Simulation summary

We ran DFT (PBEsol) on hexagonal Co$_6$HfSi$_6$ (P6/mmm) and found that its unit-cell volume (Z = 1) is 151.4 Å³.

When monoclinic TaCoCa$_2$O$_6$ (P2$_1$/m) is calculated with r2SCAN meta-GGA, the unit-cell volume is 231.8 Å³ and the number of atoms in the cell is 20.

We ran DFT (PBEsol) on orthorhombic NiPdFe (Imm2) and found that its unit-cell volume is 73.38 Å³ and its number of atoms in the cell is 6.

We ran DFT (PBEsol) on CsPd2H (Fd-3m) and found that its unit-cell volume is 572.3 Å³ and its number of atoms in the cell is 32.

We ran r2SCAN meta-GGA on 4H-germanium and found that its unit-cell volume (8 atoms) is 182.0 Å³.

When hexagonal CmNi$_2$Pt$_3$ (P6/mmm) is calculated with r2SCAN meta-GGA, the unit-cell volume (6 atoms) is 98.28 Å³.

When trigonal Ga$_2$ZnIr$_3$ (P$\bar{3}$m1) is calculated with r2SCAN meta-GGA, the unit-cell volume is 82.02 Å³ and the number of formula units Z is 1.

When tetragonal V$_{11}$SrAs$_8$O$_{35}$ (P4) is calculated with r2SCAN+U, the unit-cell volume (Z = 1) is 756.2 Å³ and the volume per atom is 13.75 Å³.

When monoclinic PbNaRb$_3$O$_4$ (P2$_1$/c) is calculated with r2SCAN meta-GGA, the unit-cell volume is 755.6 Å³ and the number of formula units Z is 4.

When La2H5 (P4/mmm) is calculated with r2SCAN+rVV10, the unit-cell volume (Z = 1) is 87.71 Å³.

When GeSe2 (R-3m) is calculated with HSE06+D3(BJ) (remark: doubtful: it relaxed to a cell whose proportions differ from the given one's by over 8%), the unit-cell volume (hexagonal axes) is 197.8 Å³, the number of atoms in the cell is 9 and the volume per atom is 21.98 Å³.

When orthorhombic GaRhIr$_5$Mo (Pmmm) is calculated with HSE06 hybrid DFT, the unit-cell volume (8 atoms) is 112.3 Å³.

We ran PBE+D4 on rhombohedral aluminum(III) oxide (Al$_2$O$_3$) (R3m) and found that its unit-cell volume (hexagonal axes) is 136.4 Å³ and its number of formula units Z is 3.

We ran vdW-DF3-opt1 on Sc2RuCu (Fm-3m) and found that its unit-cell volume is 258.1 Å³, its number of formula units Z is 4 and its volume per atom is 16.13 Å³.

We ran PET-MAD-S 1.6+D3(BJ) (machine-learned potential) on monoclinic SnTiSSe$_3$ (Cm) (remark: doubtful) and found that its unit-cell volume is 279.9 Å³ and its number of atoms in the cell is 12.

We ran GFN1-xTB (tight binding) on monoclinic W$_3$SeS$_4$Te (Cm) (remark: doubtful: it relaxed to a cell whose proportions differ from the given one's by over 8%) and found that its unit-cell volume (18 atoms) is 319.2 Å³.

When rhombohedral SrScB$_2$O$_6$ (R$\bar{3}$) is calculated with r2SCAN meta-GGA, the unit-cell volume (hexagonal axes) is 366.3 Å³ and the number of atoms in the cell is 30.

When NiPO4 (P3121) is calculated with r2SCAN meta-GGA, the unit-cell volume is 230.6 Å³ and the number of atoms in the cell is 18.

When trigonal Re$_2$Mo$_2$S$_3$Te$_5$ (P3m1) is calculated with rVV10, the unit-cell volume is 278.5 Å³, the number of formula units Z is 1 and the volume per atom is 23.21 Å³.

When monoclinic PtHfSSe$_3$ (Pm) is calculated with MACE-MPA-0+D3(BJ) (machine-learned potential), the unit-cell volume (Z = 1) is 130.2 Å³.

We ran DFT (PBE) on B19 MoIr (Pmma) and found that its unit-cell volume (4 atoms) is 59.84 Å³.

When Sc3AsS2Se4 (Cm) is calculated with HSE06+D3(BJ), the unit-cell volume is 429.6 Å³ and the number of formula units Z is 2.

When rhombohedral Zn$_5$Mg (R32) is calculated with optPBE-vdW, the unit-cell volume (hexagonal axes, 18 atoms) is 294.8 Å³.

When orthorhombic PaNiBaS$_3$ (Cmcm) is calculated with r2SCAN meta-GGA, the unit-cell volume is 544.1 Å³ and the number of atoms in the cell is 24.